{"formula": "Au4Si", "sg": "Im-3m", "xc": "r²SCAN", "electric field gradient (EFG) V_zz at silicon nuclei [×10²¹ V/m²]": 0.00}
{"formula": "WMoCo8Al2", "sg": "P3m1, #156", "xc": "PBEsol+DMFT", "theoretical electronic band gap [eV]": 0.00}
{"formula": "PuPtH6", "sg": "R-3m, #166", "xc": "r²SCAN", "real part of the relative permittivity at 633 nm": 2.1, "imaginary dielectric function ε_2(633 nm)": 2.7}
{"formula": "Sr3ZrFeRuO9", "sg": "P3m1, #156", "xc": "r²SCAN", "mass per unit volume [g/cc]": 5.915}
{"formula": "kalininite (zinc thiochromite)", "xc": "r²SCANh", "Cr spin moment [μ_B]": 2.81}
{"formula": "CoPtAsO6", "sg": "P-31c", "xc": "r²SCAN+U", "elastic stiffness constant C11 [GPa]": 358, "elastic stiffness constant C12 [GPa]": 159, "elastic stiffness constant C13 [GPa]": 90.1, "elastic stiffness constant C33 [GPa]": 181, "elastic stiffness constant C44 [GPa]": 73.5, "elastic stiffness constant C15 [GPa]": -15.2}
{"formula": "Cd0.1875Mg0.8125S0.8125Se0.1875–Al0.6875Ga0.3125As0.875P0.125 heterointerface, strained to Ge (110)", "xc": "HSE06 + SOC", "valence-band edge of Cd0.1875Mg0.8125S0.8125Se0.1875 above that of Al0.6875Ga0.3125As0.875P0.125 [eV]": -1.801, "theoretical E_g(Cd0.1875Mg0.8125S0.8125Se0.1875) [eV]": 3.633, "theoretical E_g(Al0.6875Ga0.3125As0.875P0.125) [eV]": 1.974}
{"formula": "FeRuO4", "sg": "P2_1/c, #14", "xc": "r²SCAN+U", "remark": "without LO-TO splitting", "ω_max(Γ) [1/cm]": 757}
{"formula": "Zn3BeTe4", "sg": "P-43m, #215", "case": "substitutional Li impurity at the Zn site (Li_Zn), at the chemical potential limit most favorable to the defect", "xc": "r²SCAN+rVV10 with HSE06 band edges", "E_form (E_F at midgap) [eV]": -0.36}
{"formula": "Pa2BeB10", "sg": "Pbam, #55", "xc": "r²SCAN", "unscreened plasma energy of the conduction electrons [eV]": 3.33, "minimum principal-axis bare plasma energy ħω_p,min [eV]": 3.11, "lowest bulk plasmon energy [eV]": 19.39, "total solar absorptance of an opaque surface [%]": 49, "visible light transmission (VLT) through a 10 nm film [%]": 39, "hyperbolic bandwidth [eV]": 0.00}
{"formula": "full-Heusler Fe2NbGa", "sg": "Fm-3m", "xc": "r²SCAN", "maximum sphere-projected spin moment [μ_B]": 2.21}
{"formula": "Cs2CaSn2S4", "sg": "C2/m", "xc": "HSE06", "theoretical minimum vertical gap between the valence and conduction bands [eV]": 1.68, "theoretical E_g^SOC [eV]": 1.54, "theoretical spin-orbit-corrected direct band-gap energy [eV]": 1.67}
{"formula": "TiVGe", "sg": "I4/mmm", "case": "+1% uniaxial strain along [100]", "xc": "HSEsol", "theoretical electronic band gap [eV]": 0.00}
{"formula": "EuRhIn2", "sg": "Cmcm, #63", "xc": "r²SCAN", "net magnetic moment μ [μB/atom]": 1.73}
{"formula": "YWGe3", "sg": "P6_3/mmc, #194", "xc": "r²SCAN", "ε_2 at 0.5 eV excluding the intraband (Drude) term": 30, "ε_2 at 0.75 eV excluding the intraband (Drude) term": 43, "ε_2 at 1 eV excluding the intraband (Drude) term": 31, "ε_2 at 1.25 eV excluding the intraband (Drude) term": 30, "ε_2 at 1.5 eV excluding the intraband (Drude) term": 22, "ε_2 at 2 eV excluding the intraband (Drude) term": 17}
{"formula": "YbB2O4", "sg": "Pbcn, #60", "xc": "r²SCAN", "formation enthalpy [eV atom⁻¹]": -2.85}
{"formula": "Y–O glass (40 at.% Y and 60 at.% O)", "case": "substitutional Zn impurity at the Y site (Zn_Y), site-averaged", "xc": "HSE06", "remark": "this method missed its lab check; a learned potential made the glass", "0 → -1 charge transition level above the valence band top, atoms fixed in the relaxed structure of charge state 0 [eV]": 2.50, "0 → -1 charge transition level below the conduction band bottom, atoms fixed in the relaxed structure of charge state 0 [eV]": 2.72}
{"formula": "Sc4NiAg3", "sg": "P4/mmm, #123", "xc": "r²SCAN", "Sc 3d contribution to N(E_F) in states per eV per Sc atom": 0.85, "Ni 3d contribution to N(E_F) in states per eV per Ni atom": 0.49, "Ag 4d contribution to N(E_F) in states per eV per Ag atom": 0.070}
{"formula": "C8H9N3S", "sg": "P2_1, #4", "xc": "r²SCAN+rVV10", "m_h* along a [m_e]": 2.8, "b-axis hole mass m_h,b [m_e]": 33, "hole effective mass perpendicular to the ab plane [m_e]": 45}
{"formula": "KRbSe2O8F2", "sg": "P1, #1", "xc": "HSE06", "theoretical electronic band gap [eV]": 5.67}
{"formula": "Rh2AsO6", "sg": "Pnnm, #58", "xc": "r²SCAN", "relative change in magnetic moment per unit volumetric strain, (dM/M)/(dV/V)": 0.08, "K [GPa]": 163}
{"formula": "chalcopyrite MgSnAs2", "sg": "I-42d, #122", "xc": "r²SCAN", "lattice dilation term of the bandgap temperature coefficient at 300 K [meV/K]": -0.04, "lattice expansion contribution to the zero-point renormalization of the band gap [meV]": -18, "lattice-expansion term of the band-gap renormalisation at 300 K [meV]": -20}
{"formula": "Gd5AgS8", "sg": "I-4, #82", "case": "Mössbauer hyperfine parameters of 155Gd", "xc": "r²SCAN", "average isomer shift relative to the SmPd3 source [mm/s]": 0.58}
{"formula": "NiAs-type BaO", "sg": "P63/mmc", "xc": "PBEsol", "softest optical mode frequency at q = 0 (negative if unstable) [1/cm]": 81.00}